When Au$_5$La$_4$Ba (P4/mmm, #123) is calculated with DFT-r2SCAN, the mean Ba Bader volume is 27.6 Å^3, the mean La Bader volume is 22.6 Å^3 and the mean Au Bader volume is 32.0 Å^3.

We ran r²SCAN+U on Rh2O3(II)-type Cr$_2$O$_3$ and found that its Cr–O nearest-neighbor distance is 1.94 Å.

We ran DFT-r2SCAN on Cu at infinite dilution in Ga$_2$Zr$_5$C$_3$ (R-3m, #166) and found that its misfit volume of Cu is -1.1 Å^3.

When GaNi$_{15}$Cr$_4$ (P4/mmm, #123) is calculated with DFT-r2SCAN, the minimum Ni–Ni interatomic distance is 2.48 Å, the Cr–Ni nearest-neighbor distance is 2.49 Å and the Ni–Ga nearest-neighbor distance is 2.49 Å.